Compound; Symmetry; Method; Electron density-of-states effective mass [m0]; Minimum CB to CB+1 separation ΔE_min around the CBM [eV]; Smallest principal value of the conduction-band effective mass tensor [m0]; m*_e along the heaviest axis [m0]; Splitting between the spin-up and spin-down conduction band minima [eV]; Splitting between the lowest and next conduction bands at the conduction band minimum [eV]
Cs2GeF6; Fm-3m; a calculation of effective masses (r2SCAN on HSE06's structure, without spin-orbit coupling); 0.59; 2.15; 0.59; 0.59; 0.00; 2.21